Simulation summary

Crystal	Symmetry	System	Method	Remark	Result
MgMnN₂	No. 166	-	r2SCAN meta-GGA	-	phonon free energy Fph(50 K) 79 meV atom⁻¹; phonon free energy Fph(100 K) 79 meV atom⁻¹; phonon free energy Fph(200 K) 75 meV atom⁻¹; phonon free energy Fph(298 K) 64 meV atom⁻¹; phonon free energy Fph(600 K) -1 meV atom⁻¹; phonon free energy Fph(1000 K) -141 meV atom⁻¹
Sr₂Ge₃O₈	No. 12	interstitial O, in the growth environment that most promotes this defect	r²SCAN with HSE06 band edges	-	formation energy at the VBM for charge state +2 0.32 eV; formation energy at the VBM for charge state +1 0.84 eV; formation energy at the VBM for charge state 0 2.00 eV; formation energy at the VBM for charge state -1 5.58 eV; formation energy at the VBM for charge state -2 8.29 eV
BaMg₂O₃	No. 71	-	GGA-PBEsol	without LO-TO splitting	highest optical phonon frequency at Γ 518 cm⁻¹
NaCl-type BaSe	-	-	derived from AFQMC on cohesion (with the RPA's size correction)	-	correlation contribution to E_coh 1.29 eV/atom
Y₃Si₃O₁₀F	No. 14	-	r²SCAN shifted to the HSE06 gap	-	refractive index n (λ → ∞) 1.71; clamped-ion dielectric permittivity ε(∞) 2.94; refractive index at 589 nm 1.73; double refraction at long wavelengths 0.032; Δn at 589 nm 0.034; Abbe number Vd 67
Tl2Dy2NpS6	C2/m	-	r²SCAN+rVV10	-	ΔE to next VB (same spin) 0.01 eV
β-Li₃AsO₄	-	electron transport	r²SCAN with spin–orbit coupling	-	S at carrier concentration 1e+18 cm⁻³ and T = 300 K -426 μV K⁻¹; S at carrier concentration 1e+19 cm⁻³ and T = 300 K -233 μV K⁻¹; S at carrier concentration 1e+20 cm⁻³ and T = 300 K -80 μV K⁻¹
Ba₄CaSn₃O₁₂	No. 229	-	r2SCAN meta-GGA	-	Sn-site field-gradient asymmetry parameter 0.00
TiNiGe	No. 62	-	HSE06 with spin–orbit coupling	-	intrinsic Seebeck coefficient along the a axis at room temperature 11 μV K⁻¹; intrinsic Seebeck coefficient along the a axis at 600 K 9 μV K⁻¹; intrinsic Seebeck coefficient along the a axis at 900 K -13 μV K⁻¹; intrinsic b-axis thermopower at room temperature -33 μV K⁻¹; intrinsic b-axis thermopower at 600 K -23 μV K⁻¹; intrinsic b-axis thermopower at 900 K -13 μV K⁻¹
CdZn₂S₃	No. 186	Mg substitutional on Zn (site 2 of 2), 1 out of 16	vdW-DF2	doubtful: it includes the strain energy of another functional's geometry	energy of substitution -1.73 eV
Ti₄NbNi₄P₄	No. 87	-	r2SCAN meta-GGA	-	magnitude of CQ(Nb) 12.6 MHz; Nb NQR frequency ν_NQR (highest line) 2.09 MHz; Ni-site Vzz 2.69 ×10²¹ V/m²; Ni-site field-gradient asymmetry parameter 0.17; magnitude of CQ(Ni) 10.5 MHz; Ni NQR frequency ν_NQR (highest line) 5.29 MHz
Ca3AsCl3	Pm-3m	-	r²SCAN+rVV10	-	constant-volume specific heat (Cv, 298 K) 0.549 J g⁻¹ K⁻¹
MgSn3C4N8	R-3m	-	r2SCAN meta-GGA	-	theoretical electronic band gap 0.87 eV
hexagonal ZnS	-	p-type conduction	r²SCAN with spin–orbit coupling	-	S at carrier concentration 1e+20 cm⁻³ and T = 300 K 182 μV K⁻¹; S at carrier concentration 1e+21 cm⁻³ and T = 300 K 64 μV K⁻¹
Mg₂HF₃	No. 38	-	r2SCAN meta-GGA	-	density of states effective mass for electrons 0.76 mₑ; effective density of states for electrons at room temperature 1.7e+19 cm⁻³; splitting between the lowest and second-lowest conduction bands 3.85 eV; hole effective mass mp* 1.7 mₑ; density of states effective mass of holes 2.1 mₑ; NV (300 K) 7.9e+19 cm⁻³
Bi₄Al₃GaO₁₂	No. 2	at the lattice parameters of Y₄Al₃GaO₁₂	HSE06 hybrid DFT	-	theoretical lowest direct bandgap 3.957 eV